Computed values

With PET-OMat-S (machine-learned potential), we obtain for orthorhombic Au4BiIn2Sb (Pmm2) a unit cell volume (8 atoms) of 195.8 Å³ and a volume per atom of 24.47 Å³.
Calculations on trigonal Br6NiRbRh (P312) with r2SCAN+U+rVV10 yield a volume of the conventional unit cell of 280.0 Å³, a number of atoms in the cell of 9 and a volume per atom of 31.11 Å³.
With r2SCAN meta-GGA, we obtain for cubic Cr3Si (trichromium silicide) (Pm-3n) a volume of the unit cell of 91.68 Å³ and a number of formula units Z of 2.
With r2SCAN meta-GGA, we obtain for tetragonal InPt2SbTi2 (I-42d) a unit cell volume (Z = 4) of 474.9 Å³.
Calculations on trigonal Al3BO6 (P-3) with r2SCAN+rVV10 yield a volume of the unit cell (Z = 2) of 174.8 Å³.
Calculations on hexagonal Cu3Pd2Y (P6/mmm) with DFT (PBE) yield a unit-cell volume (Z = 1) of 97.38 Å³.
With rVV10, we obtain for monoclinic C6H4N2O4 (P21/c) a unit cell volume of 319.6 Å³, a number of atoms in the cell of 32 and a volume per atom of 9.987 Å³.
With PET-MAD-S 1.6 (machine-learned potential), we obtain for monoclinic N8Pb3Si3 (Pm) a unit cell volume of 195.0 Å³ and a number of formula units Z of 1.
Calculations on HfSn3Se8 (Pm-3m) with PET-MAD-S 1.6 (machine-learned potential) yield a cell volume (12 atoms) of 304.0 Å³.
With MACE-MPA-0 (machine-learned potential), we obtain for zinc blende gallium(III) arsenide a unit-cell volume of 189.0 Å³ and a number of formula units Z of 4.
With vdW-DF3-opt2, we obtain for tetragonal CdO2Zn (P4/mmm) a conventional cell volume of 47.17 Å³, a number of formula units Z of 1 and a volume per atom of 11.79 Å³.
Calculations on tetragonal KMoO6Re (P4mm) with r2SCAN meta-GGA yield a conventional cell volume (9 atoms) of 112.9 Å³.
Calculations on tetragonal In3Ni (P42/mnm) with r2SCAN meta-GGA yield a unit cell volume (Z = 4) of 337.8 Å³.
With r2SCAN+rVV10, we obtain for trigonal CrIn2Te4 (P-3m1) a unit cell volume (7 atoms) of 230.5 Å³.
Calculations on orthorhombic Al2BeO6Ti (Pnma) with r2SCAN+U yield a unit-cell volume (Z = 4) of 351.6 Å³.
Calculations on orthorhombic Ba3O6Sn (Cmmm) with HSE06 hybrid DFT yield a volume of the conventional unit cell of 332.6 Å³ and a number of formula units Z of 2.